Calculated properties

AmCdBi2 (I4/mmm) was studied in r2SCAN+rVV10, where its N(EF) with SOC equals 0.44 per eV per atom.
Within DFT-r2SCAN, Cu6GaSn (P-6m2, hexagonal) is found to have a N(EF) with SOC of 0.30 per eV per atom.